Crystal; Symmetry; Theory; Result
Ga2NiRhSr; I-4m2; PBEsol; "unit-cell volume 181.2 Å³; number of formula units Z 2"
Pd3Ca; P6_3/mmc; r2SCAN; "unit-cell volume 276.0 Å³; number of formula units Z 4; volume per atom 17.25 Å³"
AlZnNiTi; F-43m; r2SCAN; unit-cell volume (Z = 4) 215.2 Å³
Zr4ZnInC2; P-6m2; r2SCAN; "unit-cell volume 142.0 Å³; number of formula units Z 1; volume per atom 17.75 Å³"
HgMg5; P2/m; PBE; "unit-cell volume 261.5 Å³; number of atoms in the cell 12; volume per atom 21.79 Å³"
Pt3CrSe8; P2/m; rev-vdW-DF2; unit-cell volume (12 atoms) 246.5 Å³
MgCd2Sn2Te5; R-3m; PBEsol; "unit-cell volume (hexagonal axes) 850.7 Å³; number of atoms in the cell 30; volume per atom 28.36 Å³"
AlB2-type ZrB2; P6/mmm; rMS-RPBEl; "unit-cell volume 30.95 Å³; number of formula units Z 1"
WHfN2; P-3m1; AM05; unit-cell volume (Z = 1) 42.38 Å³
Pr3CsCTe3; P6_3/m; r²SCAN+rVV10; "unit-cell volume 554.7 Å³; number of atoms in the cell 16; volume per atom 34.67 Å³"
GeSi5; I-4m2; r2SCAN; unit-cell volume (12 atoms) 246.4 Å³
PtNb2Ta2; Cm; SG4; "unit-cell volume 169.0 Å³; number of formula units Z 2"
Ba4CeMn3(PO4)8; C2/m; HSE06; "unit-cell volume 1342 Å³; number of formula units Z 2; volume per atom 13.98 Å³"
Ti4HfN5; Immm; RPBE; "unit-cell volume 206.5 Å³; number of formula units Z 2"
HgScCsF6; P312; PBEsol; unit-cell volume (Z = 1) 186.5 Å³
Zn5Mg3O8; Pm; rigid-ion Morse (force field); "unit-cell volume 197.1 Å³; number of formula units Z 1"
VO2F; C2/m; r²SCAN+U; unit-cell volume (32 atoms) 434.9 Å³
ZrSiO4; P2_12_12; r2SCAN; "unit-cell volume 120.7 Å³; number of atoms in the cell 12"
Mn2NiGe2; Pmma; r2SCAN; "unit-cell volume (Z = 2) 143.4 Å³; volume per atom 14.34 Å³"
Pd2Pt2Co; I4mm; EAM (force field); unit-cell volume (10 atoms) 140.5 Å³
PdRh2Ir4Cr; P-4m2; PBEsol; "unit-cell volume 109.0 Å³; number of formula units Z 1"
HfZrSnSe6; R3; rVV10; unit-cell volume (hexagonal axes, 27 atoms) 717.1 Å³
Zn2Sr4LaBa3; Amm2; SevenNet-l3i5 (machine-learned potential); unit-cell volume (20 atoms) 928.5 Å³
Ir3Ge; Pm-3m; rVV10; "unit-cell volume 60.35 Å³; number of atoms in the cell 4"
Ba3P2S8; R-3m; r2SCAN; unit-cell volume (hexagonal axes, 39 atoms) 998.3 Å³
Ni3V; Fmmm; PBEsol; unit-cell volume (16 atoms) 172.2 Å³
alpha-Ca2SiO4; P-3m1; SevenNet-0 (machine-learned potential); unit-cell volume (Z = 2) 187.3 Å³
YGe2; I4/mmm; MS2; "unit-cell volume (Z = 2) 123.2 Å³; volume per atom 20.53 Å³"
GeGaSbS; P3m1; r²SCAN+D3(BJ); "unit-cell volume (4 atoms) 103.1 Å³; volume per atom 25.78 Å³"
Hf2As; P-62m; PBEsol; unit-cell volume (9 atoms) 167.7 Å³
TaPaO5; C2/c; r²SCAN+rVV10; "unit-cell volume 394.5 Å³; number of formula units Z 4"
Pd5Sn; Cmme; r2SCAN; unit-cell volume (Z = 4) 375.8 Å³